Calculated properties

Task: estimate the r2SCAN+rVV10 result for MoSi2N4 monolayer on a tungsten disilicide (110) electrode.
Answer: unrelaxed work of separation 0.392 J/m², spacing 3.51 Å, work function of the contact 4.34 eV and change of vacuum level on adding the sheet -0.437 eV

Task: estimate the r2SCAN+rVV10 result for germanium selenide monolayer on a Nb2CS2 electrode.
Answer: unrelaxed work of separation 0.399 J/m², spacing 3.10 Å, work function of the contact 5.80 eV and change of vacuum level on adding the sheet -0.663 eV

Q: What does r2SCAN+rVV10 give for palladium diselenide monolayer on a 1T-TaS2 electrode?
A: The unrelaxed work of separation is 0.308 J/m², the spacing is 3.00 Å and the work function of the contact is 5.19 eV.

Q: What does r2SCAN+rVV10 give for α-In2Se3 monolayer (tetrahedral indium down) on a scandium (10-10) electrode (remark: the sheet didn't stay whole)?
A: The unrelaxed work of separation is 7.42 J/m², the spacing is 0.509 Å, the work function of the contact is 3.67 eV and the change of vacuum level on adding the sheet is 1.63 eV.

Q: What does r2SCAN+rVV10 give for platinum disulfide monolayer on a Nb2CS2 electrode?
A: The unrelaxed work of separation is 0.282 J/m², the spacing is 3.237 Å, the work function of the contact is 5.945 eV and the change of vacuum level on adding the sheet is -0.145 eV.

Q: What does r2SCAN+rVV10 give for tungsten disulfide monolayer on an iron (100) electrode?
A: The unrelaxed work of separation is 1.01 J/m², the spacing is 2.30 Å, the work function of the contact is 3.84 eV and the change of vacuum level on adding the sheet is 0.517 eV.

Task: estimate the r2SCAN+rVV10 result for germanium selenide monolayer on a palladium (100) electrode (remark: the sheet didn't stay whole).
Answer: unrelaxed work of separation 3.08 J/m², work function of the contact 5.17 eV and change of vacuum level on adding the sheet -0.971 eV

Q: What does r2SCAN+rVV10 give for bismuth oxychloride monolayer on a zirconium silicon sulfide electrode?
A: The unrelaxed work of separation is 0.231 J/m², the spacing is 3.23 Å, the work function of the contact is 4.82 eV and the change of vacuum level on adding the sheet is -0.0192 eV.

Task: estimate the r2SCAN+rVV10 result for monolayer α-In2Se3 (octahedral In down) on Ag(111).
Answer: unrelaxed work of separation 0.911 J/m², spacing 2.47 Å, work function of the contact 4.35 eV and change of vacuum level on adding the sheet -0.476 eV

Q: What does r2SCAN+rVV10 give for molybdenum ditelluride monolayer on a zirconium carbide (100) electrode?
A: The unrelaxed work of separation is 0.515 J/m², the spacing is 3.31 Å, the work function of the contact is 4.01 eV and the change of vacuum level on adding the sheet is 0.0412 eV.

Q: What does r2SCAN+rVV10 give for monolayer ZrNCl on Ir(100)?
A: The unrelaxed work of separation is 0.413 J/m², the spacing is 3.148 Å, the work function of the contact is 5.736 eV and the change of vacuum level on adding the sheet is -0.765 eV.

Task: estimate the r2SCAN+rVV10 result for h-BN monolayer on a molybdenum (100) electrode.
Answer: unrelaxed work of separation 1.462 J/m², spacing 2.30 Å, work function of the contact 3.919 eV and change of vacuum level on adding the sheet -0.602 eV

Q: What does r2SCAN+rVV10 give for palladium diselenide monolayer on a tin (100) electrode?
A: The unrelaxed work of separation is 0.586 J/m², the spacing is 2.83 Å, the work function of the contact is 4.24 eV and the change of vacuum level on adding the sheet is 0.302 eV.

Q: What does r2SCAN+rVV10 give for antimony telluride monolayer on an indium (101) electrode?
A: The unrelaxed work of separation is 0.486 J/m², the spacing is 3.026 Å, the work function of the contact is 3.915 eV and the change of vacuum level on adding the sheet is 0.323 eV.

Q: What does r2SCAN+rVV10 give for antimonene monolayer on an iridium oxide (110) electrode (remark: the sheet didn't stay whole)?
A: The unrelaxed work of separation is 2.45 J/m², the spacing is 1.49 Å, the work function of the contact is 5.98 eV and the change of vacuum level on adding the sheet is -1.75 eV.

Q: What does r2SCAN+rVV10 give for tungsten disulfide monolayer on a 1T-TaSe2 electrode?
A: The unrelaxed work of separation is 0.297 J/m², the spacing is 3.36 Å and the work function of the contact is 4.83 eV.